| compound | functional | remark | relaxed-ion inverse interface capacitance [m²/F] | added EOT (electronic + ionic response) [Å] |
|---|---|---|---|---|
| YScO₃(001)/Nb(110) interface | r2SCAN+rVV10 | carriers leaked into the film; an idealized interface; this method failed its lab check | 0.2 | 0.1 |
| BaF₂(111)/δ-NbN(100) interface | r2SCAN+rVV10 | an idealized interface; this method failed its lab check | -0.6 | -0.2 |
| P41212 SiO2(100) on Pm-3m FeCo(110) | r2SCAN+rVV10 | an idealized interface; this method failed its lab check | -1.7 | -0.6 |